Simulation summary

Al2As4Sr3 in C2/c was studied in r2SCAN+rVV10 and r2SCAN, where its Fröhlich coupling constant α for electrons equals 1.23, its electron polaron binding energy equals 31 meV, its polaron-renormalized electron effective mass equals 0.89 m0, its Fröhlich polaron coupling constant for holes equals 0.881, its hole polaron stabilization energy equals 22 meV and its effective mass of the hole polaron equals 0.41 m0.

Within r²SCAN, Ba3O9Te2 in P6_3/mmc is found to have a Fröhlich coupling constant α for electrons of 2.88, an electron polaron binding energy of 124 meV, a polaron-renormalized electron effective mass of 0.87 m0, a Fröhlich polaron coupling constant for holes of 6.16 and a mean LO phonon frequency ωLO of 41 meV.

Cu3NbSTe3 in R3m was studied in r2SCAN+rVV10 and r2SCAN, where its Fröhlich coupling constant α for electrons equals 0.102, its electron polaron binding energy equals 2.6 meV, its polaron-renormalized electron effective mass equals 1.0 m0, its Fröhlich polaron coupling constant for holes equals 0.063, its hole polaron stabilization energy equals 1.6 meV and its effective mass of the hole polaron equals 0.39 m0.

IrO4Ta in I4_1md was studied in r²SCAN, where its Fröhlich coupling constant α for electrons equals 2.41, its electron polaron binding energy equals 124 meV, its polaron-renormalized electron effective mass equals 4.2 m0, its Fröhlich polaron coupling constant for holes equals 1.65, its hole polaron stabilization energy equals 84 meV and its effective mass of the hole polaron equals 1.7 m0.

Within r²SCAN, AsBO3Sr3 in P6_3/mmc is found to have a Fröhlich coupling constant α for electrons of 1.41, an electron polaron binding energy of 53 meV, a polaron-renormalized electron effective mass of 0.36 m0, a Fröhlich polaron coupling constant for holes of 3.97, a hole polaron stabilization energy of 156 meV and a mean LO phonon frequency ωLO of 37 meV.

Within r²SCAN, La3Y13O24 in C2 is found to have a Fröhlich coupling constant α for electrons of 2.12, an electron polaron binding energy of 154 meV, a polaron-renormalized electron effective mass of 0.97 m0, a Fröhlich polaron coupling constant for holes of 5.57 and a mean LO phonon frequency ωLO of 71 meV.

Within r²SCAN, scandium aluminate in P2_1/m is found to have a Fröhlich coupling constant α for electrons of 4.66, an electron polaron binding energy of 448 meV and a mean LO phonon frequency ωLO of 89 meV.

BaHo2O4 in Pnma was studied in r²SCAN, where its Fröhlich coupling constant α for electrons equals 2.32, its electron polaron binding energy equals 152 meV, its polaron-renormalized electron effective mass equals 1.0 m0, its Fröhlich polaron coupling constant for holes equals 4.55, its hole polaron stabilization energy equals 309 meV and its mean LO phonon frequency ωLO equals 64 meV.

Within r²SCAN, aluminum monoxycarbide in R-3m is found to have a Fröhlich coupling constant α for electrons of 0.814, an electron polaron binding energy of 76 meV, a polaron-renormalized electron effective mass of 0.36 m0 and a mean LO phonon frequency ωLO of 93 meV.

Within r²SCAN, lanthanum tantalate in P2/c is found to have a Fröhlich coupling constant α for electrons of 3.30, an electron polaron binding energy of 235 meV, a polaron-renormalized electron effective mass of 3.7 m0, a Fröhlich polaron coupling constant for holes of 3.58, a hole polaron stabilization energy of 256 meV and an effective mass of the hole polaron of 4.8 m0.

Ag2GeTe4Zn in I-4 was studied in r2SCAN+rVV10 and r2SCAN, where its Fröhlich coupling constant α for electrons equals 0.082, its electron polaron binding energy equals 1.6 meV, its polaron-renormalized electron effective mass equals 0.066 m0, its Fröhlich polaron coupling constant for holes equals 0.150, its hole polaron stabilization energy equals 2.9 meV and its mean LO phonon frequency ωLO equals 20 meV.

Bi4Mg5Sr in P-3m1 was studied in r2SCAN+rVV10 and r2SCAN, where its Fröhlich coupling constant α for electrons equals 0.527, its electron polaron binding energy equals 11 meV, its polaron-renormalized electron effective mass equals 0.30 m0, its Fröhlich polaron coupling constant for holes equals 0.515, its hole polaron stabilization energy equals 11 meV and its mean LO phonon frequency ωLO equals 22 meV.

CdFNa2O4P in Pnma was studied in r²SCAN, where its Fröhlich coupling constant α for electrons equals 2.69, its electron polaron binding energy equals 153 meV, its polaron-renormalized electron effective mass equals 0.83 m0, its Fröhlich polaron coupling constant for holes equals 6.93 and its mean LO phonon frequency ωLO equals 55 meV.

Within r2SCAN+rVV10 and r2SCAN, Na(CH4ON2)Cl·H2O in C2 is found to have a Fröhlich coupling constant α for electrons of 2.71, an electron polaron binding energy of 141 meV, a polaron-renormalized electron effective mass of 0.99 m0, a Fröhlich polaron coupling constant for holes of 9.76 and a mean LO phonon frequency ωLO of 50 meV.

ordered BeSn0.5Si0.5P2 in I-4 was studied in r²SCAN, where its Fröhlich coupling constant α for electrons equals 0.166, its electron polaron binding energy equals 8.2 meV, its polaron-renormalized electron effective mass equals 0.35 m0, its Fröhlich polaron coupling constant for holes equals 0.169, its hole polaron stabilization energy equals 8.3 meV and its effective mass of the hole polaron equals 0.34 m0.

chalcopyrite silver gallium sulfide was studied in r²SCAN, where its Fröhlich coupling constant α for electrons equals 0.403, its electron polaron binding energy equals 15 meV, its polaron-renormalized electron effective mass equals 0.19 m0, its Fröhlich polaron coupling constant for holes equals 0.843, its hole polaron stabilization energy equals 32 meV and its mean LO phonon frequency ωLO equals 38 meV.

Bi5O12Y3 in I-43m was studied in r²SCAN, where its Fröhlich coupling constant α for electrons equals 3.46, its electron polaron binding energy equals 190 meV, its polaron-renormalized electron effective mass equals 4.0 m0 and its mean LO phonon frequency ωLO equals 52 meV.

Within r²SCAN, AgBiS4Zr in Imma is found to have a Fröhlich coupling constant α for electrons of 1.13, an electron polaron binding energy of 36 meV, a polaron-renormalized electron effective mass of 0.56 m0, a Fröhlich polaron coupling constant for holes of 1.24 and a hole polaron stabilization energy of 39 meV.

Within r²SCAN, magnesium perchlorate in P2_1/c is found to have a Fröhlich coupling constant α for electrons of 2.71, an electron polaron binding energy of 180 meV, a polaron-renormalized electron effective mass of 1.2 m0 and a mean LO phonon frequency ωLO of 64 meV.

Within r²SCAN, KIn3Cr2O8(OH)6 in R-3m is found to have a Fröhlich coupling constant α for electrons of 9.99, a Fröhlich polaron coupling constant for holes of 4.11, a hole polaron stabilization energy of 201 meV and a mean LO phonon frequency ωLO of 44 meV.

Within r²SCAN, calcium scandium silicate in Ia-3d is found to have a Fröhlich coupling constant α for electrons of 2.73, an electron polaron binding energy of 217 meV, a polaron-renormalized electron effective mass of 1.6 m0, a Fröhlich polaron coupling constant for holes of 4.17, a hole polaron stabilization energy of 339 meV and a mean LO phonon frequency ωLO of 77 meV.

Ca3Ge5O14Zn in P321 was studied in r²SCAN, where its Fröhlich coupling constant α for electrons equals 2.59, its electron polaron binding energy equals 138 meV, its polaron-renormalized electron effective mass equals 0.67 m0, its Fröhlich polaron coupling constant for holes equals 11.1 and its mean LO phonon frequency ωLO equals 52 meV.

Ba3(BO3)P in P63/mmc was studied in r²SCAN, where its Fröhlich coupling constant α for electrons equals 2.83, its electron polaron binding energy equals 110 meV, its polaron-renormalized electron effective mass equals 1.9 m0, its Fröhlich polaron coupling constant for holes equals 3.37, its hole polaron stabilization energy equals 134 meV and its mean LO phonon frequency ωLO equals 37 meV.

Within r2SCAN+rVV10 and r2SCAN, Sr2Mg2As3 in C2/m is found to have a Fröhlich coupling constant α for electrons of 0.985, an electron polaron binding energy of 25 meV, a polaron-renormalized electron effective mass of 0.67 m0, a Fröhlich polaron coupling constant for holes of 1.07, a hole polaron stabilization energy of 27 meV and an effective mass of the hole polaron of 0.70 m0.

Within r²SCAN, X2-yttrium orthosilicate in C2/c is found to have a Fröhlich coupling constant α for electrons of 2.46, an electron polaron binding energy of 169 meV, a polaron-renormalized electron effective mass of 1.0 m0 and a mean LO phonon frequency ωLO of 67 meV.

Within r2SCAN+rVV10 and r2SCAN, As2Ba2Cd in Cmc2_1 is found to have a Fröhlich coupling constant α for electrons of 0.497, an electron polaron binding energy of 10 meV, a polaron-renormalized electron effective mass of 0.18 m0, a Fröhlich polaron coupling constant for holes of 0.800, a hole polaron stabilization energy of 17 meV and an effective mass of the hole polaron of 0.41 m0.

Within r2SCAN+rVV10 and r2SCAN, Ba2Mg2P3 in C2/m is found to have a Fröhlich coupling constant α for electrons of 1.16, an electron polaron binding energy of 36 meV, a polaron-renormalized electron effective mass of 0.79 m0, a Fröhlich polaron coupling constant for holes of 1.32, a hole polaron stabilization energy of 41 meV and an effective mass of the hole polaron of 1.0 m0.

Within r²SCAN, Y2InSbO7 in Imma is found to have a Fröhlich coupling constant α for electrons of 1.91, an electron polaron binding energy of 117 meV, a polaron-renormalized electron effective mass of 0.55 m0, a Fröhlich polaron coupling constant for holes of 3.63, a hole polaron stabilization energy of 229 meV and an effective mass of the hole polaron of 3.6 m0.

FLuO3Se in P2_1/c was studied in r²SCAN, where its Fröhlich coupling constant α for electrons equals 4.20, its electron polaron binding energy equals 225 meV, its polaron-renormalized electron effective mass equals 4.9 m0, its Fröhlich polaron coupling constant for holes equals 6.09 and its mean LO phonon frequency ωLO equals 51 meV.

Within r²SCAN, ordered Cu3Ta0.5Nb0.5Se4 in F-43m is found to have a Fröhlich coupling constant α for electrons of 0.127, an electron polaron binding energy of 4.1 meV, a polaron-renormalized electron effective mass of 1.2 m0, a Fröhlich polaron coupling constant for holes of 0.100, a hole polaron stabilization energy of 3.2 meV and an effective mass of the hole polaron of 0.79 m0.

Within r²SCAN, Ca4MgAl2Si3O14 in P1 is found to have a Fröhlich coupling constant α for electrons of 3.01, an electron polaron binding energy of 173 meV, a polaron-renormalized electron effective mass of 0.91 m0, a Fröhlich polaron coupling constant for holes of 13.3 and a mean LO phonon frequency ωLO of 55 meV.

Within r²SCAN, cubic Li3Bi in Fm-3m is found to have a Fröhlich coupling constant α for electrons of 0.682, an electron polaron binding energy of 20 meV, a polaron-renormalized electron effective mass of 0.38 m0 and a mean LO phonon frequency ωLO of 29 meV.